Simulation summary

[r²SCAN+rVV10] monolayer GeS on Sn(100): unrelaxed work of separation W_sep = 0.468 J/m2, interlayer distance = 3.111 Å, contact work function = 4.227 eV, vacuum level change (sheet-covered minus bare surface) = 0.106 eV
[r²SCAN+rVV10] TaN(100)–WSSe monolayer (S side down) interface: unrelaxed work of separation W_sep = 1.44 J/m2, interlayer distance = 2.66 Å, contact work function = 3.12 eV, vacuum level change (sheet-covered minus bare surface) = 0.720 eV
[r²SCAN+rVV10] graphite–GaTe monolayer interface: unrelaxed work of separation W_sep = 0.267 J/m2, interlayer distance = 3.649 Å, contact work function = 4.313 eV, vacuum level change (sheet-covered minus bare surface) = 0.254 eV
[r²SCAN+rVV10] Mg(0001)–MoSSe monolayer (S side down) interface: unrelaxed work of separation W_sep = 0.708 J/m2, interlayer distance = 2.61 Å, contact work function = 3.82 eV
[r²SCAN+rVV10] monolayer Sb2Te3 on Mo(110) (remark: the sheet didn't stay whole): unrelaxed work of separation W_sep = 2.09 J/m2, interlayer distance = 2.41 Å, contact work function = 4.67 eV, vacuum level change (sheet-covered minus bare surface) = -0.330 eV
[r²SCAN+rVV10] monolayer MoS2 on NiTe2: unrelaxed work of separation W_sep = 0.301 J/m2, interlayer distance = 3.458 Å, contact work function = 4.660 eV, vacuum level change (sheet-covered minus bare surface) = 0.116 eV
[r²SCAN+rVV10] Cr(100)–PdSe2 monolayer interface (remark: the sheet didn't stay whole): unrelaxed work of separation W_sep = 5.845 J/m2, interlayer distance = 1.382 Å, contact work function = 4.129 eV, vacuum level change (sheet-covered minus bare surface) = 1.364 eV
[r²SCAN+rVV10] Sb(0001)–SnS2 monolayer interface: unrelaxed work of separation W_sep = 0.265 J/m2, interlayer distance = 3.34 Å, contact work function = 4.15 eV
[r²SCAN+rVV10] Co(10-10)–BiOBr monolayer interface: unrelaxed work of separation W_sep = 0.609 J/m2, interlayer distance = 2.506 Å, contact work function = 4.874 eV, vacuum level change (sheet-covered minus bare surface) = -0.629 eV
[r²SCAN+rVV10] Ag(100)–WSi2N4 monolayer interface: unrelaxed work of separation W_sep = 0.430 J/m2, interlayer distance = 3.10 Å, contact work function = 4.290 eV, vacuum level change (sheet-covered minus bare surface) = -0.786 eV
[r²SCAN+rVV10] Al(110)–SnSe2 monolayer interface (remark: the sheet didn't stay whole): unrelaxed work of separation W_sep = 6.053 J/m2, interlayer distance = 1.304 Å, contact work function = 4.166 eV, vacuum level change (sheet-covered minus bare surface) = 1.554 eV
[r²SCAN+rVV10] monolayer ZrS3 on PdTe2: unrelaxed work of separation W_sep = 0.288 J/m2, interlayer distance = 3.39 Å, contact work function = 4.79 eV, vacuum level change (sheet-covered minus bare surface) = 0.0692 eV
[r²SCAN+rVV10] AuIn2(111)–HfSe2 monolayer interface: unrelaxed work of separation W_sep = 0.453 J/m2, interlayer distance = 2.753 Å, contact work function = 4.180 eV, vacuum level change (sheet-covered minus bare surface) = 0.736 eV
[r²SCAN+rVV10] monolayer PtTe2 on Al(110): unrelaxed work of separation W_sep = 0.842 J/m2, interlayer distance = 2.52 Å, contact work function = 4.18 eV
[r²SCAN+rVV10] PtTe2–WSSe monolayer (S side down) interface: unrelaxed work of separation W_sep = 0.282 J/m2, interlayer distance = 3.46 Å, contact work function = 4.39 eV, vacuum level change (sheet-covered minus bare surface) = -0.602 eV
[r²SCAN+rVV10] ZrC(100)–ZrS2 monolayer interface: unrelaxed work of separation W_sep = 1.057 J/m2, interlayer distance = 2.819 Å, contact work function = 3.905 eV, vacuum level change (sheet-covered minus bare surface) = 1.291 eV